Calculated properties

KCu3S2 [C2/m, #12]; DFT (PBE); density 4.43 g/cm³; energy above competing phases 56 meV/atom; cohesive energy 3.40 eV/atom [measured: density 4.46 g/cm³ (CsAg3S2 type, X-ray density, X-ray diffraction)]
Ba13Ir2Zn4 [Immm, #71]; r2SCAN meta-GGA; density 4.58 g/cm³; cohesive energy 2.56 eV/atom; states at Fermi level 0.70 per eV per atom
PdGeF6 [R-3, #148]; r2SCAN+rVV10; density 5.05 g/cm³; energy above competing phases -83 meV/atom; cohesive energy 3.96 eV/atom
K4Li5Au [I4/mmm]; r2SCAN meta-GGA; density 1.64 g/cm³; energy above competing phases 57 meV/atom; cohesive energy 1.58 eV/atom; states at Fermi level 0.56 per eV per atom
MgAl2Te2S2 [R-3m]; r2SCAN meta-GGA; density 3.50 g/cm³; energy above competing phases 7 meV/atom; cohesive energy 3.82 eV/atom
Er2RhPdH [P4/mmm, #123]; r2SCAN meta-GGA; density 10.90 g/cm³; states at Fermi level 0.407 per eV per atom
Li12Cu5Al3 [P4/mmm], no spin; DFT (PBE); density 2.46 g/cm³; cohesive energy 2.46 eV/atom; states at Fermi level 0.40 per eV per atom
Cs2SnO2F2 [I4/mmm]; r2SCAN+rVV10; density 5.90 g/cm³; cohesive energy 4.19 eV/atom
TiS3 [P21/m]; vdW-DF-cx; density 3.32 g/cm³; energy above competing phases -53 meV/atom [measured: density 3.22 g/cm³ (pycnometry)]
Rb2MnS4 [I41/amd]; r2SCAN meta-GGA; density 2.68 g/cm³; energy above competing phases 152 meV/atom; cohesive energy 3.24 eV/atom
CaLaIr4Be4 [P4/mmm, #123]; r2SCAN+rVV10; density 10.16 g/cm³; cohesive energy 5.81 eV/atom; states at Fermi level 0.26 per eV per atom
LaAcFe2O6 [R-3, #148]; r2SCAN+U; density 7.66 g/cm³; energy above competing phases 6 meV/atom
Rb3Cr4F12 [R-3, #148]; r2SCAN+U; density 4.06 g/cm³
LiPS3 [C2/m]; r2SCAN meta-GGA; density 2.10 g/cm³; energy above competing phases 16 meV/atom; cohesive energy 3.44 eV/atom
ThRhIn [P-62m, #189]; DFT (PBEsol); density 11.36 g/cm³; states at Fermi level 0.74 per eV per atom
alpha-BaB2O4; r2SCAN meta-GGA; density 3.72 g/cm³; energy above competing phases -16 meV/atom; cohesive energy 6.58 eV/atom [measured: BaB2O4 (R3c): density 3.751 g/cm³ (single crystal, X-ray density, X-ray diffraction)]
LiCoPO4 [Pnma, #62]; r2SCANh; density 3.81 g/cm³
InSnGeTe [R-3m, #166]; r2SCAN+rVV10; density 5.62 g/cm³; energy above competing phases 14 meV/atom; cohesive energy 3.38 eV/atom
CaInGa [P63mc, #186]; r2SCAN meta-GGA; density 5.19 g/cm³; cohesive energy 3.02 eV/atom; states at Fermi level 0.101 per eV per atom
Zr3Ti2Ir3 [P63/mcm, #193]; r2SCAN meta-GGA; density 11.01 g/cm³; energy above competing phases 1 meV/atom; cohesive energy 6.85 eV/atom; states at Fermi level 0.83 per eV per atom
braggite (PdPt3S4); r2SCAN+rVV10; density 10.02 g/cm³; energy above competing phases 6 meV/atom; cohesive energy 4.89 eV/atom
LaAl2 [P4/nmm, #129]; r2SCAN meta-GGA; density 4.37 g/cm³; cohesive energy 4.16 eV/atom; states at Fermi level 0.325 per eV per atom [measured: LaAl2 (Fd-3m): density 4.74 g/cm³ (X-ray density)]
Li2BeH4 [Pnma, #62]; r2SCAN meta-GGA; density 0.77 g/cm³; energy above competing phases -29 meV/atom
Na2LiCo3O6 [C2/m, #12]; DFT (PBEsol); density 5.072 g/cm³; mean distance to the nearest neighbour 1.992 Å; lattice constant a 4.974 Å; lattice constant b 8.611 Å; lattice constant c 5.248 Å; β of the conventional cell 108.4 °
Sr2NF [Fd-3m, #227]; r2SCAN meta-GGA; density 4.59 g/cm³; energy above competing phases -54 meV/atom; cohesive energy 4.38 eV/atom
Mg2STe [P-4m2, #115]; DFT (PBEsol); density 3.150 g/cm³; mean distance to the nearest neighbour 2.557 Å; lattice constant a 4.293 Å; lattice constant c 5.957 Å; mean distance from the Mg site to its 4 nearest neighbours 2.619 Å
SrI2 [I41/amd, #141]; r2SCAN+rVV10; density 3.97 g/cm³; energy above competing phases 58 meV/atom; cohesive energy 3.50 eV/atom [measured: SrI2 (Pbca): density 4.549 g/cm³ (298 K), cohesive energy 3.23 eV per atom (heats of formation)]
CaPd3Ge2 [P6/mmm, #191]; r2SCAN meta-GGA; density 7.72 g/cm³; cohesive energy 4.35 eV/atom; states at Fermi level 0.43 per eV per atom
Na2SnO2 [P212121]; r2SCAN meta-GGA; density 4.00 g/cm³; energy above competing phases 45 meV/atom; cohesive energy 3.77 eV/atom
Li6Mn4As5 [C2, #5]; r2SCAN meta-GGA; density 3.90 g/cm³; cohesive energy 3.13 eV/atom; states at Fermi level 0.206 per eV per atom
KNi4BeAs2 [P4/mmm]; DFT (PBEsol); density 5.75 g/cm³; states at Fermi level 0.59 per eV per atom
Na8Ni3Ga4 [P-3m1]; r2SCAN+rVV10; density 2.56 g/cm³; energy above competing phases 48 meV/atom; cohesive energy 2.55 eV/atom; states at Fermi level 0.43 per eV per atom